Calculated properties

PdCuAu2 [P4/mmm, no. 123] / r²SCAN / formation energy -0.1 eV/atom
Sr2Cu [C2/m, no. 12] / r2SCAN+rVV10 / magnetic moment 0.0 μB/atom